Simulation summary

Task: estimate the r2SCAN result for BiMgO5Ta (Pbca, no. 61).
Answer: electron effective mass 1.00 mₑ